{"compound": "infinite-layer SrFeO2", "method": "r2SCAN+U", "net magnetization [μ_B/atom]": 0.00}